rhombohedral Ga6CuRuBa2 (R-3m, rhombohedral) by r2SCAN => interband ε_2 at 0.5 eV 72, interband ε_2 at 0.75 eV 60, interband ε_2 at 1 eV 34, interband ε_2 at 1.25 eV 24, interband ε_2 at 1.5 eV 18, interband ε_2 at 2 eV 20
tetragonal Ni2CaAsP (I4mm, tetragonal) by r2SCAN => interband ε_2 at 0.5 eV 43, interband ε_2 at 0.75 eV 27, interband ε_2 at 1 eV 15, interband ε_2 at 1.25 eV 14, interband ε_2 at 1.5 eV 19, interband ε_2 at 2 eV 11
tetragonal ZnPd2Ti2 (P4/mbm, tetragonal) by r2SCAN => interband ε_2 at 0.5 eV 84, interband ε_2 at 0.75 eV 55, interband ε_2 at 1 eV 40, interband ε_2 at 1.25 eV 33, interband ε_2 at 1.5 eV 33, interband ε_2 at 2 eV 26
monoclinic Sn3AlSr (C2/m, monoclinic) by r2SCAN => interband ε_2 at 0.5 eV 90, interband ε_2 at 0.75 eV 60, interband ε_2 at 1 eV 47, interband ε_2 at 1.25 eV 34, interband ε_2 at 1.5 eV 27, interband ε_2 at 2 eV 23
monoclinic Al2PdLa8 (C2/m, monoclinic) by r2SCAN => interband ε_2 at 0.5 eV 89, interband ε_2 at 0.75 eV 60, interband ε_2 at 1 eV 45, interband ε_2 at 1.25 eV 39, interband ε_2 at 1.5 eV 35, interband ε_2 at 2 eV 24
LaNiCuAl (R3m) by r2SCAN => interband ε_2 at 3 eV 9.8, interband ε_2 at 5 eV 6.8
YSnTe3 (C2/m) by r2SCAN+rVV10 => interband ε_2 at 3 eV 15, interband ε_2 at 5 eV 8.3
ZrCu2Al4 (P21/m) by r2SCAN => interband ε_2 at 3 eV 26, interband ε_2 at 5 eV 9.3
Cu2Au5In (I4/mmm) by r2SCAN => interband ε_2 at 0.5 eV 117, interband ε_2 at 0.75 eV 48, interband ε_2 at 1 eV 18, interband ε_2 at 1.25 eV 10, interband ε_2 at 1.5 eV 7.7, interband ε_2 at 2 eV 5.9
tetragonal Al4Ni5Mg (P4/mmm, tetragonal) by r2SCAN => interband ε_2 at 0.5 eV 47, interband ε_2 at 0.75 eV 17, interband ε_2 at 1 eV 9.2, interband ε_2 at 1.25 eV 8.1, interband ε_2 at 1.5 eV 7.4, interband ε_2 at 2 eV 7.8
Y2Zn2Te (P-6m2) by r2SCAN => interband ε_2 at 3 eV 9.4, interband ε_2 at 5 eV 7.2
tetragonal Al8IrLa2 (P4/mmm, tetragonal) by r2SCAN => interband ε_2 at 0.5 eV 30, interband ε_2 at 0.75 eV 19, interband ε_2 at 1 eV 25, interband ε_2 at 1.25 eV 35, interband ε_2 at 1.5 eV 29, interband ε_2 at 2 eV 23
Sc6Ir5Sn (Immm) by r2SCAN => interband ε_2 at 3 eV 8.2, interband ε_2 at 5 eV 14
Mg6AgSn (P-6m2) by r2SCAN => interband ε_2 at 0.5 eV 150, interband ε_2 at 0.75 eV 95, interband ε_2 at 1 eV 56, interband ε_2 at 1.25 eV 46, interband ε_2 at 1.5 eV 39, interband ε_2 at 2 eV 26
orthorhombic GaMoB (Cmcm, orthorhombic) by r2SCAN => interband ε_2 at 0.5 eV 21, interband ε_2 at 0.75 eV 25, interband ε_2 at 1 eV 22, interband ε_2 at 1.25 eV 17, interband ε_2 at 1.5 eV 13, interband ε_2 at 2 eV 13
orthorhombic Rh6Ca2SrP6 (Immm, orthorhombic) by r2SCAN => interband ε_2 at 3 eV 11, interband ε_2 at 5 eV 6.1
orthorhombic Au3AgCa4 (Pmm2, orthorhombic) by r2SCAN => interband ε_2 at 0.5 eV 34, interband ε_2 at 0.75 eV 38, interband ε_2 at 1 eV 27, interband ε_2 at 1.25 eV 18, interband ε_2 at 1.5 eV 12, interband ε_2 at 2 eV 8.3
rhombohedral GaPd2Ba2 (R-3m, rhombohedral) by r2SCAN+rVV10 => interband ε_2 at 0.5 eV 45, interband ε_2 at 0.75 eV 30, interband ε_2 at 1 eV 17, interband ε_2 at 1.25 eV 14, interband ε_2 at 1.5 eV 11, interband ε_2 at 2 eV 6.6
tetragonal GaZnCa2 (P4/mmm, tetragonal) by r2SCAN => interband ε_2 at 0.5 eV 155, interband ε_2 at 0.75 eV 37, interband ε_2 at 1 eV 14, interband ε_2 at 1.25 eV 9.8, interband ε_2 at 1.5 eV 11, interband ε_2 at 2 eV 11
hexagonal GaAuMn4C2 (P-6m2, hexagonal) by r2SCAN => interband ε_2 at 3 eV 14, interband ε_2 at 5 eV 11
Zr2BS (R-3m) by r2SCAN => interband ε_2 at 3 eV 13, interband ε_2 at 5 eV 8.8
tetragonal In3ZnMg4Ba2 (P-4m2, tetragonal) by r2SCAN => interband ε_2 at 3 eV 13, interband ε_2 at 5 eV 3.3
tetragonal Nb4Ba4O11 (P4/mmm, tetragonal) by r2SCAN => interband ε_2 at 3 eV 1.8, interband ε_2 at 5 eV 2.9
tetragonal Sn2Zr6O (P4/mnc, tetragonal) by r2SCAN => interband ε_2 at 0.5 eV 51, interband ε_2 at 0.75 eV 55, interband ε_2 at 1 eV 48, interband ε_2 at 1.25 eV 38, interband ε_2 at 1.5 eV 29, interband ε_2 at 2 eV 16
tetragonal Pt3Mo (P4/mmm, tetragonal) by r2SCAN => interband ε_2 at 0.5 eV 91, interband ε_2 at 0.75 eV 62, interband ε_2 at 1 eV 51, interband ε_2 at 1.25 eV 49, interband ε_2 at 1.5 eV 38, interband ε_2 at 2 eV 30
TaNi2Ir (Amm2) by r2SCAN => interband ε_2 at 0.5 eV 47, interband ε_2 at 0.75 eV 42, interband ε_2 at 1 eV 37, interband ε_2 at 1.25 eV 40, interband ε_2 at 1.5 eV 38, interband ε_2 at 2 eV 31
Mg4In5 (I4/mmm) by r2SCAN => interband ε_2 at 3 eV 4.0, interband ε_2 at 5 eV 0.98
tetragonal AgCu2Pd5 (I4/mmm, tetragonal) by r2SCAN => interband ε_2 at 0.5 eV 53, interband ε_2 at 0.75 eV 32, interband ε_2 at 1 eV 30, interband ε_2 at 1.25 eV 26, interband ε_2 at 1.5 eV 21, interband ε_2 at 2 eV 16
hexagonal Bi2MgSc6 (P-62m, hexagonal) by r2SCAN => interband ε_2 at 0.5 eV 54, interband ε_2 at 0.75 eV 26, interband ε_2 at 1 eV 17, interband ε_2 at 1.25 eV 19, interband ε_2 at 1.5 eV 22, interband ε_2 at 2 eV 11
tetragonal ZnPtMg2Sr (I4mm, tetragonal) by r2SCAN => interband ε_2 at 3 eV 6.5, interband ε_2 at 5 eV 2.7
tetragonal Zn4PdRh3 (I4/mmm, tetragonal) by r2SCAN => interband ε_2 at 0.5 eV 51, interband ε_2 at 0.75 eV 23, interband ε_2 at 1 eV 18, interband ε_2 at 1.25 eV 15, interband ε_2 at 1.5 eV 14, interband ε_2 at 2 eV 16
LaPdHg (P-62m) by r2SCAN => interband ε_2 at 0.5 eV 95, interband ε_2 at 0.75 eV 49, interband ε_2 at 1 eV 26, interband ε_2 at 1.25 eV 18, interband ε_2 at 1.5 eV 19, interband ε_2 at 2 eV 15